triclinic BaBiO(AsO₄) in P1̄, temp. 600 K by r2SCAN → lattice thermal conductivity (a) 1.3 W/(m K), lattice thermal conductivity (b) 1.5 W/(m K), lattice thermal conductivity (c) 1.1 W/(m K)
In8As7P in F-43m by r2SCAN+rVV10 → energy above hull 2 meV/atom, cohesive energy 3.24 eV/atom, density 5.51 g/cm³
monoclinic NaZnUN₃ in P2₁/m by r2SCAN → energy above hull 40 meV/atom, cohesive energy 4.56 eV/atom, density 7.24 g/cm³, formation energy with spin-orbit coupling -0.859 eV/atom
monoclinic Nb₅Mo₅Si₆ in Cm by r2SCAN → formation energy -0.5 eV per atom
Cc Cu₂SiSe₃(010)/P4/nmm BiOI(001) junction by r2SCAN+rVV10 with HSE06 band edges → valence offset (film less substrate) 1.36 eV, conduction offset (film less substrate) 0.763 eV
C6H10Ag2I2N2S2 in P-1 by r2SCAN+rVV10 → mean Bader basin volume (Ag) 20.7 Å³, mean Bader basin volume (C) 8.5 Å³, mean Bader basin volume (N) 10.5 Å³, mean Bader basin volume (H) 6.3 Å³, mean Bader basin volume (S) 25.2 Å³, mean Bader basin volume (I) 45.9 Å³
monoclinic BaP₂ in P2₁/c by r2SCAN+rVV10 → elastic constant (C46) 1.0 GPa
triclinic C₈H₅N₄NaO₄ in P1̄ by r2SCAN+rVV10 shifted to the HSE06 gap → refractive index at 589 nm (at 34° from a) 1.56, refractive index at 589 nm (at 52° from b) 1.96, refractive index at 589 nm (at 41° from b) 2.69
protactinium(IV) chloride, (001) film, around 8 angstroms thick, outermost chlorine swapped out for iodine by PBEsol → net magnetic moment 0.2 μB per atom
hexagonal Nb₃AlB₈ in P6/mmm by r2SCAN → formation energy -0.6 eV per atom
YSc2N3 in P-3m1 by r2SCAN → lattice thermal conductivity in its best direction at 300 K by the Boltzmann equation in r2SCAN 16.41 W/(m K), mean lattice thermal conductivity with one isotope of each element at 300 K by the Boltzmann equation in r2SCAN 15.89 W/(m K), share of the heat-carrying phonons' scattering that is by four-phonon collisions at 300 K by the Boltzmann equation in r2SCAN 5.5 %, free path beyond which half of the heat is carried at 300 K by the Boltzmann equation in r2SCAN 39.7 nm, lattice thermal conductivity along a at 300 K by the Boltzmann equation in r2SCAN 16.41 W/(m K), lattice thermal conductivity along b at 300 K by the Boltzmann equation in r2SCAN 16.41 W/(m K)
tetragonal Cs₂SnI₂Br₄ in I4/mmm by r2SCAN+rVV10 → nearest neighbours (Sn–Br) 2.64 Å, nearest neighbours (Sn–I) 2.84 Å, nearest neighbours (Cs–Br) 3.90 Å
Y3AuC2 in P63/mmc by r2SCAN → interband ε2 (3 eV) 9.1, interband ε2 (5 eV) 4.8
tetragonal BaCo₂Ge₂(103) surface in I4/mmm, Co-terminated, with Ge beneath by r2SCAN → surface energy 0.9 J/m²
orthorhombic tricalcium orthophosphate in Amm2 by r2SCAN → mean electron effective mass 0.68 electron masses
hexagonal W₂Co₃P in P6₃/mmc by r2SCAN → field gradient Vzz (W) -31.1 ×10²¹ V/m², field gradient's asymmetry (W) 0.00, field gradient Vzz (Co) 2.52 ×10²¹ V/m², field gradient's asymmetry (Co) 0.73, quadrupole coupling size (Co) 25.6 MHz, highest NQR line (Co) 5.16 MHz
Mg2Zn3SeS4 in Cm, bands: hse06, direction: fastest, kelvin: 300, field: 100, length: 50 by ensemble Monte Carlo (on r2SCAN's valleys corrected by HSE06) → maximum drift velocity of electrons 1.84 10⁷ cm/s, field at which electrons reach 90% of their maximum velocity 67 kV/cm, field at the electrons' peak velocity 90 kV/cm, fall of the electrons' velocity between the field of its maximum and twice that field 26 %, drift velocity of electrons at 100 kV/cm 1.81 10⁷ cm/s, mean energy of electrons at 100 kV/cm 0.406 eV
Ge2OF4 in Cc by r2SCAN+rVV10 → electrons per atom (filled shells, F 2p) 5.5, band centre from the valence band top (filled shells, F 2p) -4.15 eV
orthorhombic SrCaZnP₂ in Cmc2₁, Li dopant on a Ca site (Li_Ca), Δμ at the growth limit of lowest defect ΔHf by r2SCAN with HSE06 band edges → formation energy with Fermi level in mid gap 0.81 eV
C in Fd-3m, B on C's site next to Mg on C's site by HSE06 → binding energy (positive if they attract) (Fermi level at the valence band's top) 3.03 eV, binding energy (positive if they attract) (Fermi level at mid-gap) 0.38 eV, binding energy (positive if they attract) (Fermi level at the conduction band's bottom) -3.45 eV, binding energy (positive if they attract) (between neutral defects) 3.03 eV
CoInCrS3 in P21/m by r2SCAN → mean phonon frequency (Co) 188 cm-1, mean phonon frequency (In) 45 cm-1, mean phonon frequency (Cr) 214 cm-1, mean phonon frequency (S) 246 cm-1
hexagonal InGa₂AlO₆ in P6₃/mcm by r2SCAN → computed band gap 2.4 eV
Hg4BeSe5 in I-4, electrons by r2SCAN + spin-orbit coupling (remark: The undoped crystal's own electrons and holes change the coefficient by 10 μV/K or more up to 10¹⁸ per cm³ at 600 K and up to 10¹⁹ at 900 K, and the second set's often at heavier doping and lower temperature too. Those values hang on the gap, and on giving electrons and holes the same relaxation time. r2SCAN usually makes a gap too narrow. HSE06 gives these bands a gap of 0.50 eV) → highest power factor over relaxation time (with a coefficient of at least 100 microvolt per K, 300 K) 0.43 ×10¹⁰ W/(m K² s), highest power factor over relaxation time (with a coefficient of at least 100 microvolt per K, 600 K) 1.6 ×10¹⁰ W/(m K² s), highest power factor over relaxation time (with a coefficient of at least 100 microvolt per K, 900 K) 3.3 ×10¹⁰ W/(m K² s)
monoclinic AlPoBr in P2₁/c, temp. 600 K by r2SCAN+rVV10 → cubic forces at classical thermal displacements percent of harmonic 26, four phonon percent of heat carrying phonons scattering 26, tunnelling percent of conductivity 18